Simulation summary

## CaFeVP<sub>4</sub>O<sub>14</sub> in P1
r2SCAN+U results
bulk modulus divided by modulus of rigidity: 1.60
compressional wave velocity: 6.00 km s⁻¹
transverse sound velocity: 3.50 km s⁻¹
average speed of sound: 3.89 km s⁻¹
T<sub>D</sub>: 492 K
minimal lattice thermal conductivity (k<sub>min</sub>): 1.3 W/(m·K)

## WBaF<sub>7</sub> in P2<sub>1</sub>/c
r2SCAN+U results
bulk modulus divided by modulus of rigidity: 2.44
compressional wave velocity: 2.62 km s⁻¹
transverse sound velocity: 1.35 km s⁻¹
average speed of sound: 1.51 km s⁻¹
T<sub>D</sub>: 181 K
minimal lattice thermal conductivity (k<sub>min</sub>): 0.48 W/(m·K)